Computed values

1. MgMo₂O₄ (Fd-3m): r2SCAN+U stabilization energy of the lowest collinear or noncollinear state relative to the ferromagnet 217 meV per magnetic atom
2. BaPbHf₂O₆ (Fm-3m): LDA (VWN) theoretical VBM–CBM gap 3.0 eV
3. Mg2Co (I4/mcm): DFT-r2SCAN magnetization 0.26 T, spin polarisation at the Fermi level -16 %
4. Zn2SiTe4 (I-42m): r2SCAN+rVV10 and r2SCAN electron polaron coupling constant α 0.469, polaron binding energy E_pol (electron) 11 meV, conduction-band polaron mass 0.60 m_e, effective longitudinal optical phonon frequency 24 meV
5. RuGe(100)/ScN(100) junction: r2SCAN+rVV10 interfacial work of separation 1.57 J/m^2, minimum distance across the interface d_min 1.99 Å, interfacial dipole 1.28 eV
6. Sc4Zn2SeS (C2/m), 2 + 2 superlattice: DFT-PBEsol E_form -1.1 eV/atom
7. Ba₃Ag₃Al (C2/m): DFT-r2SCAN V/N 33 Å^3/atom
8. beta-Ta₂H: DFT-r2SCAN small-sphere absorption in water over the 400–700 nm range 13 μm²/μm³, small-sphere absorption in water over the 700–1350 nm range 6.9 μm²/μm³